Simulation summary

With PBEsol+DMFT, we obtain for a (010)-oriented surface of Nb$_3$Pd (#65) (film thickness 4.4 Å) an electronic heat capacity coefficient γ of 14.088 mJ/(mol K²).

Calculations on NiAs-type SV (at 10 GPa) with PBEsol+DMFT yield an electronic heat capacity coefficient γ of 5.180 mJ/(mol K²).

With PBEsol+DMFT, we obtain for K2MoBr5I (I4mm) an electronic heat capacity coefficient γ of 104.94 mJ/(mol K²).

With PBEsol+DMFT, we obtain for Pt$_5$RhY$_2$Zr$_4$ (#139) an electronic heat capacity coefficient γ of 22.14 mJ/(mol K²).

With PBEsol+DMFT, we obtain for Hf$_2$Mo (#63) an electronic heat capacity coefficient γ of 8.388 mJ/(mol K²).

Calculations on the (110) surface of BaVS3 (Cmc21) (23.0 Å film) with PBEsol+DMFT yield an electronic heat capacity coefficient γ of 26.735 mJ/(mol K²).

With PBEsol+DMFT, we obtain for AlRu$_4$Ta (#216) an electronic heat capacity coefficient γ of 21.288 mJ/(mol K²).

Calculations on S$_8$TiWZr$_2$ (#12) with PBEsol+DMFT yield an electronic heat capacity coefficient γ of 12.78 mJ/(mol K²).

Calculations on HfK$_2$O$_6$Ru (#225) with PBEsol+DMFT yield an electronic heat capacity coefficient γ of 34.31 mJ/(mol K²).

With PBEsol+DMFT, we obtain for C11b PdTi$_2$ an electronic heat capacity coefficient γ of 5.085 mJ/(mol K²).

With PBEsol+DMFT, we obtain for PdTa$_3$ (#65) (at 4 GPa) an electronic heat capacity coefficient γ of 8.820 mJ/(mol K²).

Calculations on Ni$_2$PdS$_4$ (#65) (at 6 GPa) with PBEsol+DMFT yield an electronic heat capacity coefficient γ of 11.732 mJ/(mol K²).

Calculations on GaVZn$_2$ (#12) with PBEsol+DMFT yield an electronic heat capacity coefficient γ of 4.228 mJ/(mol K²).

Calculations on AgNi$_2$Sb (#123) with PBEsol+DMFT yield an electronic heat capacity coefficient γ of 7.988 mJ/(mol K²).

Calculations on CoS$_2$Ti$_6$ (#189) with PBEsol+DMFT yield an electronic heat capacity coefficient γ of 17.604 mJ/(mol K²).

Calculations on LaCu3O4 (Pm-3n) (at 8 GPa) with PBEsol+DMFT yield an electronic heat capacity coefficient γ of 10.880 mJ/(mol K²).